Calculated properties

r2SCAN+rVV10 gives TiSBr (space group Pmmn) a formation energy of -1.6 eV/atom.
LDA gives defect chalcopyrite zinc gallium telluride a formation energy of -0.3 eV/atom.
r²SCAN gives β-Fe2O(PO4) (space group I41/amd) a formation energy of -2.0 eV/atom.
r²SCAN gives CuK4O4 (space group I-42m) a formation energy of -1.1 eV/atom.
r2SCAN+D4 predicts that zirconium nitride bromide (space group Pmmn) has a formation energy of -1.9 eV/atom.
r²SCAN gives AlSrLi3Te4 (space group Pnma) a formation energy of -1.2 eV/atom.
r²SCAN predicts that RuLaSi3 (space group I4mm) has a formation energy of -0.7 eV/atom.
r2SCAN+U gives monoclinic tungsten dioxide a formation energy of -2.0 eV/atom. Experimentally, it has a formation enthalpy of -590 kJ/mol, or -2.04 eV/atom (monoclinic).
r2SCAN+U predicts that Rb2FeSO4F2 (space group P-1) has a formation energy of -2.2 eV/atom.
r2SCAN+rVV10 predicts that LaPS (space group Pnma) has a formation energy of -1.9 eV/atom.
r2SCAN+rVV10 predicts that Ag2Te3 (space group Fdd2) has a formation energy of 0.0 eV/atom.
r2SCAN+rVV10 gives V2TeI2 (space group P-3m1) a formation energy of -0.7 eV/atom.
r²SCAN gives GaYbGe (space group P6_3/mmc) a formation energy of -0.7 eV/atom.
r²SCAN predicts that NiFe3Si4 (space group R3) (NSP calculation) has a formation energy of -0.3 eV/atom.
optB86b-vdW gives MoI2F6 (space group Cmmm) a formation energy of -2.0 eV/atom.
PW91 gives osmium diselenide (space group P4_2/mnm) a formation energy of 0.0 eV/atom. In the lab, OsSe2 (Pa-3) shows a formation enthalpy of -120.1 kJ/mol, or -0.4149 eV/atom (298.15 K).
GGA-PBE gives AlRu2Ti (space group P4/mmm) a formation energy of -0.7 eV/atom.
PBE+U gives Ni2CaAs2O8 (space group R-3) a formation energy of -1.9 eV/atom.
r2SCAN+rVV10 gives PbC4O4 (space group C2/m) a formation energy of -0.6 eV/atom.
r2SCAN+rVV10 predicts that RbBiCo2O6 (space group C2/m) has a formation energy of -1.3 eV/atom.
r²SCAN predicts that CaRaH3 (space group Pm-3m) has a formation energy of -0.5 eV/atom.
r2SCAN+rVV10 gives cadmium tellurate (space group P2/c) a formation energy of -1.2 eV/atom.
GGA-PBE predicts that Ir6Er2B (space group Fm-3m) has a formation energy of -0.7 eV/atom.
r2SCAN+U predicts that V2F7 (space group C2/c) has a formation energy of -3.1 eV/atom.